First-principles data

[optPBE-vdW] Cs2LiInCl6 (space group Fm-3m): calculated band gap = 2.7 eV
[DFT-HSE06] Al2Si2O5(OH)4 (space group P1): calculated band gap = 7.1 eV
[B3LYP] ZnAl2O4 spinel (space group Fd-3m), on the r2SCAN structure: calculated band gap = 6.4 eV
[GAM] LaZn2In (space group Pmma), (001) surface, 7.7 Å film: calculated band gap = 0.0 eV
[DD-r2SCANH] zircon-type neodymium vanadate, r²SCAN-relaxed geometry (remark: 4f levels left out): calculated band gap = 5.6 eV [lab value: optical gap 3.72 eV (zircon, single crystal, 298 K, UV-vis absorption)]
[DFT-HSE06] Ga2CrTe4 (space group P-3m1): calculated band gap = 0.0 eV
[DFT-HSE06] Ca3CoC4 (space group C2/m), -0.5% isotropic strain within the (100) plane: calculated band gap = 0.0 eV
[DFT-r2SCAN] YZnIn2 (space group C2/m): calculated band gap = 0.0 eV